With r2SCAN+rVV10, we obtain for CsCuNpTe3 in Cmcm a computed energy gap of 0.7 eV. With r2SCAN, we obtain for Cu2MgSiSe2S2 in Fmm2 (calculated at 300 K) a cubic-to-harmonic force ratio in percent at classical thermal displacements of 20, a percentage of the inverse lifetime of heat-carrying phonons due to four-phonon collisions of 13 and a tunnelling contribution as a percentage of thermal conductivity of 2. With r2SCAN+rVV10, we obtain for the barium calcium telluride BaCa4Te5 in C2/m (calculated at 300 K) a median mean free path (MFP) of heat-conducting phonons of 37 nm, a median v_g of heat-carrying phonons of 1.9 km s⁻¹ and a median lifetime of the phonons responsible for heat conduction of 18 ps. With r2SCAN, we obtain for the Yb-Pd-Ga compound YbPdGa2 in Cmcm an average QTAIM charge of Yb of 1.41 e, an average QTAIM charge of Pd of -1.08 e and an average QTAIM charge of Ga of -0.16 e. With r2SCAN, we obtain for the tantalum gallium aluminum carbide Ta4GaAlC2 in P-6m2 a bulk modulus of 210 GPa. Calculations on the calcium hydride CaH2 in P4_2/mnm with PBEsol+D3 yield a total energy with respect to the Pnma structure of 186.8 meV per atom. With WC, we obtain for Pb3CaO4 in Cmmm a bulk modulus of 103 GPa. With r2SCAN+U, we obtain for the strontium calcium cobalt fluoride SrCaCoF7 in Pnma a Sr-projected mean phonon frequency of 138 cm⁻¹, a Ca-projected mean phonon frequency of 226 cm⁻¹, a Co-projected mean phonon frequency of 286 cm⁻¹ and a F-projected mean phonon frequency of 273 cm⁻¹.